{"compound": "Ba₂NaO₉Ta₃", "space_group": "P-3m1", "method": "r2SCAN+rVV10", "net moment [μB per atom]": 0.0}
{"compound": "Y3InTe6", "space_group": "C2/m", "method": "r²SCAN", "net moment [μB per atom]": 0.0}
{"compound": "Ni₂O₅Y₂", "space_group": "Pna2₁", "method": "r2SCAN+U", "net moment [μB per atom]": 0.0}
{"compound": "Bi₂O₆S", "space_group": "C2/c", "method": "r2SCAN+rVV10", "net moment [μB per atom]": 0.0}